{"compound": "KHgCrCl6", "space_group": "P-31c", "method": "HSE06 hybrid DFT", "maximum absolute site-projected moment within Cr spheres [Bohr magnetons]": 2.77}